Simulation summary

Formula; Space group; System; Theory; Result
Sc4PtGe3; Pmm2; -; r2SCAN; "unscreened intraband plasma energy 2.99 eV; lowest principal unscreened plasma frequency 1.85 eV; lowest volume plasmon energy Ep 15.43 eV; plasmonic figure of merit −ε′/ε″ at 633 nm 0.02; solar absorptance of an opaque sample 47 %; luminous transmittance T_lum for a 10 nm thin film 31 %"
Ga₄Pt₃IrLa₂; P4̄m2; -; r2SCAN; calculated band gap Eg 0.00 eV
Hf2Cr2C3; C2/m; -; r2SCAN; "logarithmic volume derivative of the magnetic moment 3.52; B 193 GPa"
Ti₃Ta₄; P6/mmm; -; rVV10; mean atomic volume 18.0 A^3/atom
Ir₃CoRh₄Mn₄Si₄; P4̄3m; -; PBEsol; "lattice constant a 5.894 angstrom; D_calc 11.19 g/cm^3; average nearest-neighbour interatomic distance 2.522 angstrom"
orthorhombic MnNdO₃; -; -; HSE06; "optical permittivity ε_opt 5.20; refraction index 2.28; Δn 0.093; normal-incidence reflectance below the band gap 0.152; optical polarizability 8.41 Å³ per formula unit"
Si₅Ge₃Sn₂; R3m; -; SCAN+rVV10; mean atomic volume 23.3 A^3/atom
CrMgO₄; Cmcm; interstitial O; r²SCAN with HSE06 band edges; "number of unpaired electrons in the +1 charge state 1; number of unpaired electrons in the 0 charge state 0.00"
ZrTiMn4; F-43m; double counting: fixed, bands: pbesol, kelvin: 600; PBEsol+DMFT at 600 K with a fixed double counting, paramagnetic; "PM-state E_gap (DMFT) 0.0 eV; DMFT mass enhancement 1.65; Sommerfeld parameter γ per f.u. in dynamical mean-field theory (DMFT) 47.4 mJ/(mol K²); largest dynamically screened local magnetic moment along a single axis in the paramagnetic phase (DMFT) 0.67 μB; largest single-axis instantaneous local moment from dynamical mean-field theory 2.11 μB"
SrBi₂O₇B₂; P6₃/m; -; HSE06; "optical permittivity ε_opt 4.37; refraction index 2.09; Δn 0.096; normal-incidence reflectance below the band gap 0.124; optical polarizability 19.4 Å³ per formula unit"
Y₃AsTe₂; P3̄m1; -; HISS+SOC; mean atomic volume 27.4 A^3/atom
Ni₄Co₃Zr₂; Fmmm; -; r2SCAN; "mean Bader basin volume V_Bader of Zr 12.8 Å^3; mean Bader basin volume V_Bader of Co 12.2 Å^3; mean Bader basin volume V_Bader of Ni 13.3 Å^3"